DFT results

Task: estimate the r2SCAN+U result for FeOF (P21/c).
Answer: field gradient Vzz (Fe) -3.53 ×10²¹ V/m², field gradient's asymmetry (Fe) 0.24, field gradient Vzz (O) -5.73 ×10²¹ V/m², field gradient's asymmetry (O) 0.57, quadrupole coupling size (O) 3.54 MHz and highest NQR line (O) 1.01 MHz

Task: estimate the r2SCAN+rVV10 with HSE06 band edges result for a V$_{\mathrm{Zn}}$ center in Cd3 Se4 Zn1 (P-43m).
Answer: transition level above valence band (-1/-2) 0.84 eV and transition level below conduction band (-1/-2) 0.86 eV

Task: estimate the r²SCAN result for B6 Mo1 V2 (P6/mmm).
Answer: field gradient Vzz (V) 1.43 ×10²¹ V/m², field gradient's asymmetry (V) 0.00, quadrupole coupling size (V) 1.79 MHz, highest NQR line (V) 0.384 MHz, field gradient Vzz (Mo) 4.63 ×10²¹ V/m² and field gradient's asymmetry (Mo) 0.00

Task: estimate the WC result for Ba1 Cu1 Mg1 (P4/nmm) (remark: doubtful: it relaxed to a cell whose proportions differ from the given one's by over 8%).
Answer: volume 27.1 Å³ per atom

Task: estimate the PBEsol+D3(BJ) result for CSe2 (Pbcn).
Answer: hole mass (harmonic mean over directions) 1.023 m_e

Task: estimate the r²SCAN result for the (210) surface of Cr2TeO6 (P42/mnm) (remark: may be polar).
Answer: surface energy 1.52 J/m²

Q: What does HSE06 + SOC give for conduction electrons in Ba2 O1 Te1 (P4/nmm)?
A: The highest power factor over relaxation time (300 K) is 3.1 ×10¹⁰ W/(m K² s), the highest power factor over relaxation time (600 K) is 8.3 ×10¹⁰ W/(m K² s) and the highest power factor over relaxation time (900 K) is 14 ×10¹⁰ W/(m K² s).

Task: estimate the r2SCAN + SOC result for p-type conduction in Cd1 Cu1 Ga1 S3 (Cm) (remark: The undoped crystal's own electrons and holes change the coefficient by 10 μV/K or more up to 10¹⁸ per cm³ at 600 K and up to 10¹⁹ at 900 K, and the second set's often at heavier doping and lower temperature too. Those values, of which some even have their sign reversed, hang on the gap, and on giving electrons and holes the same relaxation time. r2SCAN usually makes a gap too narrow. HSE06 gives these bands a gap of 1.42 eV).
Answer: Seebeck coefficient at 300 K (doping 1e+18 per cm³) 588 μV/K, Seebeck coefficient at 300 K (doping 1e+19 per cm³) 390 μV/K, Seebeck coefficient at 300 K (doping 1e+20 per cm³) 194 μV/K and Seebeck coefficient at 300 K (doping 1e+21 per cm³) 40 μV/K